Simulation summary

Q: What does r²SCAN give for CuAl with Fe on 5 of 10 Cu sites and Ga on 4 of 10 Al sites (remark: it fails the test of stability)?
A: The volume change on formation from the elements is -5.29 %, the formation energy (E_form) is -0.1283 eV/atom and the energy relative to competing phases is 0.0540 eV/atom.

Q: What does r²SCAN give for NiAl3 with Cu on 4 of 8 Ni sites?
A: The volume change on formation from the elements is 0.289 %, the formation energy (E_form) is -0.256 eV/atom and the energy relative to competing phases is 0.011 eV/atom.

Task: estimate the r²SCAN result for Au3Zn with Ag on 10 of 24 Au sites and Bi on 2 of 8 Zn sites (remark: it fails the test of stability).
Answer: volume change on formation from the elements -1.42 %, formation energy (E_form) -0.0884 eV/atom and energy relative to competing phases 0.015 eV/atom

Q: What does r²SCAN give for NiAl3 with 3 of 24 Al atoms replaced by Sn (remark: it fails the test of stability)?
A: The volume change on formation from the elements is -4.11 %, the formation energy (E_form) is -0.347 eV/atom and the energy relative to competing phases is 0.063 eV/atom.